With DFT-PBEsol, we obtain for CaSr3BaTe5 (space group Cm, No. 8) an average nearest-neighbor distance around Ca (CN = 6) of 3.220 angstrom and an average nearest-neighbor distance around Sr (CN = 6) of 3.309 angstrom.